DFT (PBE) gives orthorhombic Cs2O3Ti in Cmcm a magnetic moment of 0.00 μB/formula unit.

WC predicts that B2 MnNi in Pm-3m has a magnetic moment of 4.31 μB/formula unit.

r2SCAN meta-GGA gives cubic La3MgN in Pm-3m a magnetic moment of 0.00 μB/formula unit.

HSE06 hybrid DFT predicts that cubic CoPt3 in Pm-3m has a magnetic moment of 3.22 μB/formula unit.